Calculated properties

r2SCAN meta-GGA gives a (001) slab of calcium copper gold silicide CaCuAuSi2 (I-4m2, #119) (half a plane of Ca termination above Si) a work function Φ of 2.99 eV.
r2SCAN meta-GGA gives a (100)-oriented intermetallic ZrAg3 surface (I4/mmm, #139) a work function Φ of 4.11 eV.
r2SCAN meta-GGA predicts that a (001) slab of niobium nickel arsenide NbNiAs (Pnma, #62) (14.4 Å film) has a work function Φ of 4.02 eV.
r2SCAN meta-GGA gives the (100) surface of Zr2Ir (I4/mcm) a work function Φ of 3.76 eV.